With r2SCAN+rVV10, we obtain for Bi4 In1 Te7 (No. 164) a net spin moment of 0.00 μ_B/atom.
With HSE06 with spin–orbit coupling, we obtain for conduction-band electrons in Al1 Lu1 O3 (No. 74) a Seebeck coefficient at 300 K and a carrier concentration of 1e+18 cm⁻³ of -440 uV/K, a Seebeck coefficient at 300 K and a carrier concentration of 1e+19 cm⁻³ of -246 uV/K, a Seebeck coefficient at 300 K and a carrier concentration of 1e+20 cm⁻³ of -88 uV/K and a Seebeck coefficient at 300 K and a carrier concentration of 1e+21 cm⁻³ of -22 uV/K.
With LDA, we obtain for Ga1 In1 Li2 Se4 (No. 121) a direction-averaged hole mass mh (harmonic mean) of 0.236 m0, a modulus of rigidity (Hill average) of 16.19 GPa, an isotropic Young's modulus in the Voigt–Reuss–Hill (VRH) scheme of 40.60 GPa, a VRH Poisson's ratio of 0.254 and a longitudinal wave speed cL in a polycrystal of 3.211 km/s.
Calculations on YPd2Si (Pnma) with r2SCAN (remark: metallic, and in good metals electrons carry most of the heat) yield an electronic part of the thermal conductivity at 300 K derived from the electrical resistivity via the W–F law of 11 W m-1 K-1, a B/G ratio of 2.62, a longitudinal elastic wave velocity (vl) of 5.12 km/s, a speed of sound (transverse waves) of 2.58 km/s, a vm of 2.89 km/s, a θ_Debye of 331 K and a lower limit of lattice thermal conductivity of 0.85 W m-1 K-1.